- YRhTe in F-43m: DFT-HSE06 cell volume (12 atoms) 271.1 Å³
- SrCaZnGa in F-43m: HSEsol cell volume 421.8 Å³, number of formula units Z 4